Calculated properties

[r2SCAN with HSE06 band edges] In₂SnO₅ [Cmcm, #63], chlorine replacing oxygen (Cl_{O}), site (0, 0.05, 0.12), multiplicity 8, Wyckoff letter f (remark: further charges may be stable): transition level above valence band (+1/0) = 2.89 eV, transition level below conduction band (+1/0) = 0.03 eV